DFT results

GdUH2I4 [P-6m2], at 600 K
functional: r2SCAN+rVV10
phonon thermal conductivity in the a direction inside one 100 nm grain: 2.6 W/m·K
κL ∥ b (within one 100 nm grain): 2.6 W/m·K
c-axis κph within one 100 nm crystallite: 0.24 W/m·K

Ba2 C1 Cl2 N2 [C2/m], temperature: 300 K
functional: r2SCAN+rVV10
c-axis κph within one 100 nm crystallite: 2.1 W/m·K

Mg1 O6 Pt1 Te1 [P-31c], temperature: 600 K
functional: DFT-r2SCAN
phonon thermal conductivity in the a direction inside one 100 nm grain: 7.4 W/m·K
κL ∥ b (within one 100 nm grain): 7.4 W/m·K
c-axis κph within one 100 nm crystallite: 2.5 W/m·K

BaLa2Ta2N6 (barium lanthanum tantalum nitride) [I4/mmm], temperature: 300 K
functional: DFT-r2SCAN
phonon thermal conductivity in the a direction inside one 100 nm grain: 5.5 W/m·K
κL ∥ b (within one 100 nm grain): 5.5 W/m·K
c-axis κph within one 100 nm crystallite: 1.7 W/m·K

marcasite-type ruthenium diarsenide, temperature: 600 K
functional: DFT-r2SCAN
phonon thermal conductivity in the a direction inside one 100 nm grain: 11 W/m·K
κL ∥ b (within one 100 nm grain): 12 W/m·K
c-axis κph within one 100 nm crystallite: 13 W/m·K

tellurite (tellurium dioxide), temperature: 300 K
functional: r2SCAN+rVV10
phonon thermal conductivity in the a direction inside one 100 nm grain: 3.0 W/m·K
κL ∥ b (within one 100 nm grain): 5.2 W/m·K
c-axis κph within one 100 nm crystallite: 0.96 W/m·K

YP5O14 [C2/c], at 600 K
functional: DFT-r2SCAN
phonon thermal conductivity in the a direction inside one 100 nm grain: 1.3 W/m·K
κL ∥ b (within one 100 nm grain): 1.3 W/m·K
c-axis κph within one 100 nm crystallite: 1.1 W/m·K

α-Zn3(PO4)2 [C2/c], at 600 K
functional: DFT-r2SCAN
phonon thermal conductivity in the a direction inside one 100 nm grain: 1.3 W/m·K
κL ∥ b (within one 100 nm grain): 1.3 W/m·K
c-axis κph within one 100 nm crystallite: 0.99 W/m·K

Sc2(TeO3)3 (scandium tellurite) [P63/m], temperature: 600 K
functional: DFT-r2SCAN
phonon thermal conductivity in the a direction inside one 100 nm grain: 0.72 W/m·K
κL ∥ b (within one 100 nm grain): 0.72 W/m·K
c-axis κph within one 100 nm crystallite: 1.7 W/m·K

GaSnON [Pca21], at 300 K
functional: r2SCAN+rVV10
phonon thermal conductivity in the a direction inside one 100 nm grain: 9.8 W/m·K
κL ∥ b (within one 100 nm grain): 0.95 W/m·K
c-axis κph within one 100 nm crystallite: 12 W/m·K

ZnSnAsP [Cc], at 600 K
functional: DFT-r2SCAN
phonon thermal conductivity in the a direction inside one 100 nm grain: 4.0 W/m·K
κL ∥ b (within one 100 nm grain): 3.8 W/m·K
c-axis κph within one 100 nm crystallite: 4.1 W/m·K

As1 Cu1 Se1 [Pbcn], temperature: 300 K
functional: DFT-r2SCAN
phonon thermal conductivity in the a direction inside one 100 nm grain: 2.1 W/m·K
κL ∥ b (within one 100 nm grain): 2.2 W/m·K
c-axis κph within one 100 nm crystallite: 2.0 W/m·K

Ag1 Ge1 In1 Te4 [I-4], temperature: 300 K
functional: r2SCAN+rVV10
phonon thermal conductivity in the a direction inside one 100 nm grain: 1.5 W/m·K
κL ∥ b (within one 100 nm grain): 1.5 W/m·K
c-axis κph within one 100 nm crystallite: 1.1 W/m·K

monoclinic wolframite-type copper(II) tungstate, temperature: 600 K
functional: DFT-r2SCAN
phonon thermal conductivity in the a direction inside one 100 nm grain: 3.0 W/m·K
κL ∥ b (within one 100 nm grain): 2.7 W/m·K
c-axis κph within one 100 nm crystallite: 3.0 W/m·K

Ga2S3 (gallium sesquisulfide) [I41md], temperature: 600 K
functional: r2SCAN+rVV10
phonon thermal conductivity in the a direction inside one 100 nm grain: 1.7 W/m·K
κL ∥ b (within one 100 nm grain): 1.7 W/m·K
c-axis κph within one 100 nm crystallite: 1.3 W/m·K

HgCd3O4 (mercury cadmium oxide) [Pmn21], temperature: 300 K
functional: DFT-r2SCAN
phonon thermal conductivity in the a direction inside one 100 nm grain: 1.5 W/m·K
κL ∥ b (within one 100 nm grain): 1.4 W/m·K
c-axis κph within one 100 nm crystallite: 2.1 W/m·K